Computed values

DFT (r2SCAN) gives cubic HfNbCr4 [F-43m, No. 216] (biaxially strained by +1.5% in the (110) plane) a frequency of the lowest Γ-point optical mode (negative values denote imaginary frequencies) of 169.1 cm^-1.
DFT (r2SCAN) gives Ti2NiPdCu2Ga2 [P-4m2] a ⟨V_Bader⟩(Ti) of 9.8 Å3, a ⟨V_Bader⟩(Ni) of 14.5 Å3, a ⟨V_Bader⟩(Pd) of 18.5 Å3, a ⟨V_Bader⟩(Cu) of 13.5 Å3 and a ⟨V_Bader⟩(Ga) of 14.0 Å3.
r2SCAN+rVV10 predicts that R-3m Sb2Te3(0001) on Pmna PdP2O6(210) has a work of separation of 0.720 J m⁻², a shortest distance across the interface of 2.66 Å and a potential step due to the interface dipole of -2.39 eV.
r2SCAN+rVV10 with HSE06 band edges predicts that the Cs_Tm defect in orthorhombic CsTmZnSe3 [Cmcm, No. 63] (remark: further charges may be stable; 4f levels left out) has an E(-/2-) - E_VBM of 1.25 eV and an E_CBM - E(-/2-) of 1.82 eV.